Sr4Ta3VO12 (Im-3m); r2SCAN+U (remark: metallic, and in good metals electrons carry most of the heat); bulk over shear modulus 1.79; longitudinal sound speed 6.44 km/s; transverse sound speed 3.64 km/s; mean sound speed 4.05 km/s; Debye temperature 514 K; minimum lattice thermal conductivity 1.4 W/(m K)
SnGeS2 (P21); DFT (r2SCAN); formation energy -0.33 eV/atom
Zr2Co12P7 (P-6); DFT (r2SCAN); nearest neighbours (Co–P) 2.11 Å; nearest neighbours (Zr–P) 2.76 Å
Ca2La2Sb2N (I4/mmm); r2SCAN+rVV10; volume 26.9 Å³/atom